First-principles data

According to GFN1-xTB (tight binding), TaSi3C4 in Amm2 has a unit cell volume (16 atoms) of 190.7 Å³.

According to PBEsol, iron(III) oxyfluoride in Pmn21, no. 31 has a cell volume V (Z = 2) of 63.42 Å³ and a volume per atom of 10.57 Å³.

According to SevenNet-0 (machine-learned potential), high-temperature hexagonal caesium copper trichloride has a conventional cell volume (Z = 2) of 278.4 Å³.

According to PBEsol, Zr2AuZn in P4/mmm, no. 123 has a volume of the unit cell of 73.73 Å³ and a number of formula units Z of 1.

At the r2SCAN+D4 level, NH2Cl in Cmc21, no. 36 shows a cell volume V (16 atoms) of 192.6 Å³.

At the EAM (force field) level, ordered W0.75Mo0.25 in Pm-3m, no. 221 shows a unit-cell volume of 69.80 Å³, a number of atoms in the cell of 4 and a volume per atom of 17.45 Å³.

At the HSE06+D3 level, CsCdInTe3 in C2/c, no. 15 (remark: it relaxed far from the starting structure) shows a volume of the conventional unit cell (Z = 16) of 3646 Å³.

At the PW91 level, SrCaTi2O6 in Fm-3m, no. 225 shows a cell volume of 476.6 Å³, a number of formula units Z of 4 and a volume per atom of 11.92 Å³.

According to r²SCAN, CsHTe in P21/m, no. 11 has a conventional cell volume of 242.0 Å³ and a number of formula units Z of 2.

At the r²SCAN level, BaBiSbO6 in P312, no. 149 shows a volume of the unit cell of 149.9 Å³ and a number of formula units Z of 1.

According to MACE-MPA-0 (machine-learned potential), Ti2ZrRh3 in P4/mmm, no. 123 has a cell volume V (Z = 1) of 95.79 Å³.

According to r²SCAN, BaCaTc2O6 in Pmn21, no. 31 has a conventional cell volume of 249.8 Å³ and a number of formula units Z of 2.

At the r2SCAN+rVV10 level, Rh3Ni3Ru2Al8 in P4mm shows a volume of the unit cell of 201.6 Å³ and a number of atoms in the cell of 16.

According to r²SCAN, HfNbCN in R3m, no. 160 has a cell volume V (hexagonal axes, Z = 3) of 138.2 Å³ and a volume per atom of 11.52 Å³.

At the r2SCAN+rVV10 level, CoAl3 in P63/mmc, no. 194 shows a volume of the unit cell of 109.5 Å³, a number of formula units Z of 2 and a volume per atom of 13.69 Å³.

At the r²SCAN level, Ra2Ru2O7 in R-3m, no. 166 shows a unit-cell volume (hexagonal axes, 66 atoms) of 964.3 Å³.